- Mo₅W₃ (Imm2, no. 44), with the lattice vectors of Nb₃Mo₅: r2SCAN+SOC DOS within ~0.2 eV of EF 0.487 states/eV per atom
- Lu2Mg (P63/mmc), on the lattice of Lu2In: optB88-vdW DOS within ~0.2 eV of EF 1.198 states/eV per atom
- Sc2AuIn (P4/mmm), at 1 GPa: DFT (PBEsol) DOS within ~0.2 eV of EF 0.797 states/eV per atom
- Nb2Cu (P63/mmc), at 20 GPa: DFT (LDA) DOS within ~0.2 eV of EF 0.806 states/eV per atom
- NiCoFe₅Mn (Immm, no. 71), ε_biax = +3% in the (001) plane, all other strains zero: DFT (PBEsol) DOS within ~0.2 eV of EF 1.097 states/eV per atom, spin polarisation near the Fermi level -14.22 %, maximum local spin moment 2.534 μ_B, direction-averaged in-plane stress σip (positive for tension) 11.24 GPa
- InPd (P6/mmm, no. 191): SCAN DOS within ~0.2 eV of EF 0.382 states/eV per atom
- CuIrMoV (Pmmm, no. 47): r2SCAN+SOC DOS within ~0.2 eV of EF 0.603 states/eV per atom, average band velocity magnitude at EF 4.379 10⁵ m/s
- Ga₂BAlN₃Sb (Pm, no. 6), with the lattice vectors of Ga₂BAlN₃As: DFT (r2SCAN) DOS within ~0.2 eV of EF 0.045 states/eV per atom
- CuRuO₃ (R3̄, no. 148): optPBE-vdW DOS within ~0.2 eV of EF 0.843 states/eV per atom
- CoPd4Sn5 (P4/mmm): MS-B86bl DOS within ~0.2 eV of EF 0.521 states/eV per atom
- TiBiO₃ (R3̄c, no. 167): DFT (PBEsol) DOS within ~0.2 eV of EF 0.431 states/eV per atom
- hcp Al, [0001] axis strained uniaxially by -0.8%: MS2 DOS within ~0.2 eV of EF 0.406 states/eV per atom, average band velocity magnitude at EF 15.27 10⁵ m/s, energy relative to the unstrained structure 0.305 meV atom⁻¹, tension-positive uniaxial stress -1.040 GPa
- Al₃Ti₂W (Amm2, no. 38), with the lattice vectors of WTi₂Si₃: TASK DOS within ~0.2 eV of EF 0.657 states/eV per atom
- La3AuZn2 (P4/mmm): hybrid DFT (HSE06) DOS within ~0.2 eV of EF 0.728 states/eV per atom
- Mn3Ge (I4/mmm), +0.5% biaxial strain in the (100) plane: EV93 (remark: not the ground state) DOS within ~0.2 eV of EF 0.549 states/eV per atom, average band velocity magnitude at EF 2.957 10⁵ m/s, spin polarisation near the Fermi level -30.45 %, maximum local spin moment 2.021 μ_B; vs expt.: unstrained Mn3Ge (D0_22, I4/mmm): ordered moment 1.9 μB (for Mn, 298 K, composition Mn3.4Ge, site II)
- CaSrP₄ (C2, no. 5): DFT (PBEsol) DOS within ~0.2 eV of EF 0.242 states/eV per atom
- CuSiS₂Se (C2/m, no. 12), +1.2% biaxial strain parallel to (001): DFT (LDA) DOS within ~0.2 eV of EF 0.596 states/eV per atom
- Sn₂Cd₂STe₃ (P4/mmm, no. 123), with the lattice vectors of Pb₂Sn₂STe₃: DFT (PBEsol) DOS within ~0.2 eV of EF 0.234 states/eV per atom
- Ga₂InN₂As (P3m1, no. 156), +2.4% biaxial strain parallel to (101̄0): DFT (r2SCAN) DOS within ~0.2 eV of EF 0.098 states/eV per atom, energy relative to the unstrained structure 12.17 meV atom⁻¹, direction-averaged in-plane stress σip (positive for tension) 4.637 GPa
- RhPdYMg (F4̄3m, no. 216): OFR2 (remark: doubtful: the average over energy may be far from the value at the Fermi level itself, and can even change the other way) DOS within ~0.2 eV of EF 0.473 states/eV per atom
- GaZnBa₂ (P4/mmm, no. 123): DFT (r2SCAN) DOS within ~0.2 eV of EF 0.736 states/eV per atom, average band velocity magnitude at EF 4.130 10⁵ m/s, directionally averaged bare plasma frequency 3.693 eV, intraband plasma frequency ωp (E ∥ ab) 3.252 eV, Drude plasma energy ħω_p along the c axis 4.446 eV, product of resistivity and electron mean free path, averaged over directions 19.92 10⁻¹⁶ Ω m²
- SnAuNi (I4/mmm, no. 139), [100] axis strained uniaxially by +0.75%: HISS+SOC DOS within ~0.2 eV of EF 0.402 states/eV per atom
- SnNiCu₂ (P4/mmm, no. 123), [110] axis strained uniaxially by -1.5%: rMS-RPBEl DOS within ~0.2 eV of EF 0.426 states/eV per atom, average band velocity magnitude at EF 7.273 10⁵ m/s, energy relative to the unstrained structure 2.045 meV atom⁻¹, tension-positive uniaxial stress -3.020 GPa
- AlGa₃N₂As₂ (Pm, no. 6), -2% biaxial strain parallel to (001): hybrid DFT (HSE06) DOS within ~0.2 eV of EF 0.014 states/eV per atom